formula  space group  system  functional  result
HfSiO4  I41/amd  phosphorus-phosphorus pair (PSi–PSi)  HSE06  metastable (-1/-2) defect level above the top of the valence band 5.59 eV; metastable (-1/-2) defect level below the bottom of the conduction band 1.65 eV; metastable (-2/-3) defect level above the top of the valence band 6.72 eV; metastable (-2/-3) defect level below the bottom of the conduction band 0.52 eV
AgIn5Se8  P-42m  hole transport  HSE06 + spin-orbit coupling  Seebeck coefficient at 600 K and a carrier concentration of 1e+18 cm⁻³ 740 μV K⁻¹; Seebeck coefficient at 600 K and a carrier concentration of 1e+19 cm⁻³ 541 μV K⁻¹; Seebeck coefficient at 600 K and a carrier concentration of 1e+20 cm⁻³ 342 μV K⁻¹; Seebeck coefficient at 600 K and a carrier concentration of 1e+21 cm⁻³ 138 μV K⁻¹
Au4TeSeS6  P1  -  r²SCAN  theoretical density 6.645 g cm⁻³; a-axis length 6.612 angstrom; lattice constant b 6.704 angstrom; average of the 4 shortest interatomic distances from the Au site 2.726 angstrom
RhNb4S8  P63/mmc  -  r²SCAN  N_4d(E_F) of Rh in states/(eV·Rh atom) 0.75; N_4d(E_F) of Nb in states/(eV·Nb atom) 0.57; N_3p(E_F) of S in states/(eV·S atom) 0.13